According to r²SCAN, Y₃Ir₂Ge₂ in Pbcm, orthorhombic has an electron occupation of the 4d subshell per yttrium atom of 2.0, a centroid of the occupied Y 4d PDOS (E_F = 0) of -2.58 eV, an electron occupation of the 5d subshell per iridium atom of 8.1, a centroid of the occupied Ir 5d PDOS (E_F = 0) of -3.02 eV, an electron occupation of the 4s subshell per germanium atom of 1.3 and a centroid of the occupied Ge 4s PDOS (E_F = 0) of -9.35 eV.
According to r²SCAN, HfRuRhGe in I4̄m2, tetragonal has an electron occupation of the 5d subshell per hafnium atom of 2.9, a centroid of the occupied Hf 5d PDOS (E_F = 0) of -3.42 eV, an electron occupation of the 4d subshell per ruthenium atom of 7.5, a centroid of the occupied Ru 4d PDOS (E_F = 0) of -2.56 eV, an electron occupation of the 4d subshell per rhodium atom of 8.3 and a centroid of the occupied Rh 4d PDOS (E_F = 0) of -3.27 eV.